Formula	Symmetry	Functional	Lowest principal CTE at 300 K (HSE06) [ppm/K]	Magnitude of the HSE06 coefficient of thermal expansion along the axis of greatest expansion or contraction at 300 K [ppm/K]
rutile F2Mg	P42/mnm, #136	first-order quasi-harmonic phonons in HSE06 (with r2SCAN's k-mesh correction)	9.6	13.8